With r2SCAN, we obtain for Sr2Cu4InGe3 in P-4m2 an abs(C$_{Q}$) for In of 205 MHz and a highest pure quadrupole resonance frequency of indium of 34.1 MHz.
Calculations on HfCrSb$_{4}$ in Cm, monoclinic with r2SCAN yield an abs(C$_{Q}$) for Cr of 5.02 MHz and a highest pure quadrupole resonance frequency of chromium of 2.55 MHz.
With r2SCAN, we obtain for TaPd$_{8}$Al$_{2}$ in C2/m, monoclinic an abs(C$_{Q}$) for Al of 4.27 MHz and a highest pure quadrupole resonance frequency of aluminum of 1.17 MHz.
With r2SCAN, we obtain for CaEuCu$_{2}$Sb$_{2}$ in P$\bar{3}$m1, trigonal an abs(C$_{Q}$) for Eu of 19.9 MHz, a highest pure quadrupole resonance frequency of europium of 5.96 MHz, an electric field gradient (EFG) V$_{zz}$ at copper nuclei of 6.90 ×10²¹ V/m², an electric field gradient asymmetry η at the copper nucleus of 0.00, an abs(C$_{Q}$) for Cu of 36.7 MHz and a highest pure quadrupole resonance frequency of copper of 18.4 MHz.
With r2SCAN+rVV10, we obtain for C$_{14}$H$_{10}$CoN$_{8}$O$_{2}$ in C2/m, monoclinic an abs(C$_{Q}$) for O of 16.1 MHz and a highest pure quadrupole resonance frequency of oxygen of 4.77 MHz.
Calculations on Sr$_{2}$Ir$_{4}$AlSi$_{3}$ in P$\bar{4}$m2, tetragonal with r2SCAN yield an abs(C$_{Q}$) for Al of 1.86 MHz and a highest pure quadrupole resonance frequency of aluminum of 0.558 MHz.
Calculations on C$_{26}$H$_{22}$N$_{2}$O$_{10}$S$_{2}$ in P$\bar{1}$, triclinic with r2SCAN+rVV10 yield an abs(C$_{Q}$) for S of 1.89 MHz and a highest pure quadrupole resonance frequency of sulfur of 1.06 MHz.
Calculations on MoSI in F$\bar{4}$3m, cubic with r2SCAN yield an abs(C$_{Q}$) for S of 7.64 MHz, a highest pure quadrupole resonance frequency of sulfur of 3.82 MHz, an electric field gradient (EFG) V$_{zz}$ at iodine nuclei of -26.4 ×10²¹ V/m², an electric field gradient asymmetry η at the iodine nucleus of 0.00, an abs(C$_{Q}$) for I of 440 MHz and a highest pure quadrupole resonance frequency of iodine of 132 MHz.
With r2SCAN, we obtain for Cu$_{3}$ZnSi in R$\bar{3}$m, rhombohedral an abs(C$_{Q}$) for Zn of 18.0 MHz, a highest pure quadrupole resonance frequency of zinc of 5.41 MHz, an electric field gradient (EFG) V$_{zz}$ at silicon nuclei of -5.57 ×10²¹ V/m² and an electric field gradient asymmetry η at the silicon nucleus of 0.00.
Calculations on Ba$_{2}$AsI in R$\bar{3}$m, rhombohedral with r2SCAN+rVV10 yield an abs(C$_{Q}$) for As of 22.9 MHz, a highest pure quadrupole resonance frequency of arsenic of 11.4 MHz, an electric field gradient (EFG) V$_{zz}$ at iodine nuclei of -0.118 ×10²¹ V/m², an electric field gradient asymmetry η at the iodine nucleus of 0.00, an abs(C$_{Q}$) for I of 1.96 MHz and a highest pure quadrupole resonance frequency of iodine of 0.588 MHz.
With r2SCAN, we obtain for Sc$_{2}$In$_{2}$S in R$\bar{3}$m, rhombohedral an abs(C$_{Q}$) for In of 444 MHz, a highest pure quadrupole resonance frequency of indium of 73.9 MHz, an electric field gradient (EFG) V$_{zz}$ at sulfur nuclei of 1.06 ×10²¹ V/m², an electric field gradient asymmetry η at the sulfur nucleus of 0.00, an abs(C$_{Q}$) for S of 1.78 MHz and a highest pure quadrupole resonance frequency of sulfur of 0.890 MHz.
With r2SCAN, we obtain for Cr$_{2}$Ni$_{9}$Zn in P4/mmm, tetragonal an abs(C$_{Q}$) for Zn of 0.828 MHz and a highest pure quadrupole resonance frequency of zinc of 0.248 MHz.